Simulation summary

Q: What does DFT (r2SCAN) give for tetragonal GdPt2HgIn6 (I4/mmm, tetragonal)?
A: The formation energy per atom is -0.56 eV/atom.

Task: estimate the DFT (r2SCAN) result for orthorhombic Ba2OI2 (Ibam, orthorhombic).
Answer: formation energy per atom -2.49 eV/atom